{"formula": "orthorhombic LiCeEuSe3", "sg": "Cmcm", "xc": "r2SCAN+rVV10 shifted to the HSE06 gap", "refractive index at 589 nm (along a)": 2.19, "refractive index at 589 nm (along b)": 2.25, "refractive index at 589 nm (along c)": 2.26}
{"formula": "monoclinic Rb2(PF6)F2", "sg": "C2/m", "xc": "r2SCAN shifted to the HSE06 gap", "refractive index at 589 nm (along b)": 1.32, "refractive index at 589 nm (at 48° from c)": 1.34, "refractive index at 589 nm (at 35° from a)": 1.48}
{"formula": "tetragonal DyAgTe2", "sg": "P-421m", "xc": "r2SCAN+rVV10 shifted to the HSE06 gap", "refractive index at 589 nm (across c)": 3.79, "refractive index at 589 nm (along c)": 3.71}
{"formula": "orthorhombic RbAlH2", "sg": "Pnma", "xc": "r2SCAN shifted to the HSE06 gap", "refractive index at 589 nm (along a)": 2.02, "refractive index at 589 nm (along b)": 4.07, "refractive index at 589 nm (along c)": 2.02}
{"formula": "trigonal MgO", "sg": "P3m1", "xc": "r2SCAN shifted to the HSE06 gap", "refractive index at 589 nm (across c)": 1.65, "refractive index at 589 nm (along c)": 1.66, "experiment": "MgO (Fm-3m): refractive index = 1.736 (mean index); MgO (periclase, Fm-3m): refractive index = 1.735 (at 589 nm)"}
{"formula": "C22H28Cl6O2Sn2", "sg": "P-1", "xc": "r2SCAN+rVV10 shifted to the HSE06 gap", "refractive index at 589 nm (at 42° from c)": 1.71, "refractive index at 589 nm (at 48° from a)": 1.83, "refractive index at 589 nm (at 31° from b)": 1.95}
{"formula": "monoclinic LiCuGeS3", "sg": "P21/m", "xc": "r2SCAN+rVV10 shifted to the HSE06 gap", "refractive index at 589 nm (along b)": 2.56, "refractive index at 589 nm (at 32° from a)": 2.58, "refractive index at 589 nm (at 37° from c)": 2.99}
{"formula": "monoclinic CrIrCl6", "sg": "C2", "xc": "r2SCAN+U+rVV10 shifted to the HSE06 gap", "refractive index at 589 nm (perpendicular to the ab plane)": 2.09, "refractive index at 589 nm (along b)": 2.26, "refractive index at 589 nm (along a)": 2.26}
{"formula": "tetragonal NaBaClF2", "sg": "P4mm", "xc": "r2SCAN shifted to the HSE06 gap", "refractive index at 589 nm (across c)": 1.54, "refractive index at 589 nm (along c)": 1.51}
{"formula": "monoclinic C2I2F4", "sg": "P21/c", "xc": "r2SCAN+rVV10 shifted to the HSE06 gap", "refractive index at 589 nm (at 26° from c)": 1.63, "refractive index at 589 nm (at 54° from a)": 2.01, "refractive index at 589 nm (along b)": 2.03}
{"formula": "AuNpO2(TeO3)2", "sg": "C2/m", "xc": "r2SCAN+rVV10 shifted to the HSE06 gap", "refractive index at 589 nm (at 34° from c)": 2.35, "refractive index at 589 nm (at 13° from a)": 2.45, "refractive index at 589 nm (along b)": 2.60}
{"formula": "orthorhombic LiCaLaS3", "sg": "Pnma", "xc": "r2SCAN shifted to the HSE06 gap", "refractive index at 589 nm (along a)": 2.46, "refractive index at 589 nm (along b)": 2.43, "refractive index at 589 nm (along c)": 2.50}
{"formula": "monoclinic RbNa2Fe3(P2O7)2Cl", "sg": "C2/c", "xc": "r2SCAN+U shifted to the HSE06 gap", "refractive index at 589 nm (at 4° from c)": 1.67, "refractive index at 589 nm (nearly perpendicular to the bc plane)": 1.69, "refractive index at 589 nm (along b)": 1.70}
{"formula": "NaAl(SeO4)2", "sg": "C2/m", "xc": "r2SCAN shifted to the HSE06 gap", "refractive index at 589 nm (along a)": 1.69, "refractive index at 589 nm (along b)": 1.69, "refractive index at 589 nm (along c)": 1.73}
{"formula": "tetragonal Cs2NbCl4F2", "sg": "I4/mmm", "xc": "r2SCAN+rVV10 shifted to the HSE06 gap", "refractive index at 589 nm (across c)": 1.74, "refractive index at 589 nm (along c)": 1.66}
{"formula": "Tl2Cu2S3", "sg": "Pnma", "xc": "r2SCAN shifted to the HSE06 gap", "refractive index at 589 nm (along a)": 2.97, "refractive index at 589 nm (along b)": 3.31, "refractive index at 589 nm (along c)": 4.09}
{"formula": "triclinic C6H10N2O2", "sg": "P-1", "xc": "r2SCAN+rVV10 shifted to the HSE06 gap", "refractive index at 589 nm (at 34° from c)": 1.60, "refractive index at 589 nm (at 39° from b)": 1.63, "refractive index at 589 nm (at 5° from a)": 1.74}
{"formula": "CaAl4Se7", "sg": "Pmn21", "xc": "r2SCAN+rVV10 shifted to the HSE06 gap", "refractive index at 589 nm (along a)": 2.42, "refractive index at 589 nm (along b)": 2.36, "refractive index at 589 nm (along c)": 2.38}
{"formula": "monoclinic LaTaO4", "sg": "P21/c", "xc": "r2SCAN shifted to the HSE06 gap", "refractive index at 589 nm (at 35° from c)": 2.09, "refractive index at 589 nm (along b)": 2.13, "refractive index at 589 nm (at 50° from a)": 2.21}
{"formula": "Rb3TlPu2Se6", "sg": "C2/m", "xc": "r2SCAN+rVV10 shifted to the HSE06 gap", "refractive index at 589 nm (at 6° from a)": 2.12, "refractive index at 589 nm (nearly perpendicular to the ab plane)": 2.49, "refractive index at 589 nm (along b)": 2.62}
{"formula": "hexagonal Ce(CO3)F", "sg": "P-62c", "xc": "r2SCAN+U shifted to the HSE06 gap", "refractive index at 589 nm (across c)": 1.69, "refractive index at 589 nm (along c)": 1.76, "experiment": "refractive index = 1.717 (bastnaesite, at 589 nm, in the basal plane), refractive index = 1.817 (bastnaesite, at 589 nm, along c)"}
{"formula": "triclinic V4Mo2O13", "sg": "P1", "xc": "r2SCAN+U shifted to the HSE06 gap", "refractive index at 589 nm (at 40° from b)": 2.42, "refractive index at 589 nm (at 40° from c)": 2.66, "refractive index at 589 nm (at 22° from a)": 2.85}
{"formula": "tetragonal GdVO4", "sg": "P4/nbm", "xc": "r2SCAN shifted to the HSE06 gap", "refractive index at 589 nm (across c)": 2.24, "refractive index at 589 nm (along c)": 2.39}
{"formula": "monoclinic HgCoV2O7", "sg": "C2", "xc": "r2SCAN+U shifted to the HSE06 gap", "refractive index at 589 nm (at 25° from a)": 2.21, "refractive index at 589 nm (along b)": 2.38, "refractive index at 589 nm (at 39° from c)": 2.43}
{"formula": "orthorhombic CsHBrCl", "sg": "Ima2", "xc": "r2SCAN+rVV10 shifted to the HSE06 gap", "refractive index at 589 nm (along a)": 1.61, "refractive index at 589 nm (along b)": 1.71, "refractive index at 589 nm (along c)": 1.72}
{"formula": "triclinic CoGaBrCl4", "sg": "P-1", "xc": "r2SCAN+U+rVV10 shifted to the HSE06 gap", "refractive index at 589 nm (nearly perpendicular to the bc plane)": 1.77, "refractive index at 589 nm (at 24° from b)": 1.82, "refractive index at 589 nm (at 3° from c)": 1.85}
{"formula": "monoclinic C13H17BrO3", "sg": "P21", "xc": "r2SCAN+rVV10 shifted to the HSE06 gap", "refractive index at 589 nm (along b)": 1.61, "refractive index at 589 nm (at 32° from a)": 1.71, "refractive index at 589 nm (at 11° from c)": 2.02}
{"formula": "B5N3As2", "sg": "Imm2", "xc": "PBEsol", "remark": "doubtful", "refractive index at 589 nm": 2.865}
{"formula": "NaTbS2", "sg": "R-3m", "xc": "r2SCAN shifted to the HSE06 gap", "refractive index at 589 nm (across c)": 2.36, "refractive index at 589 nm (along c)": 2.22}
{"formula": "monoclinic KCoZrS3", "sg": "P21/m", "xc": "r2SCAN shifted to the HSE06 gap", "refractive index at 589 nm (at 25° from a)": 2.44, "refractive index at 589 nm (at 47° from c)": 3.04, "refractive index at 589 nm (along b)": 3.13}
{"formula": "monoclinic CsSrVS4", "sg": "P21/m", "xc": "r2SCAN+rVV10 shifted to the HSE06 gap", "refractive index at 589 nm (at 38° from c)": 2.41, "refractive index at 589 nm (along b)": 2.55, "refractive index at 589 nm (at 18° from a)": 2.56}
{"formula": "YOAt", "sg": "P4/nmm", "xc": "r2SCAN+rVV10 shifted to the HSE06 gap", "refractive index at 589 nm (across c)": 2.41, "refractive index at 589 nm (along c)": 2.23}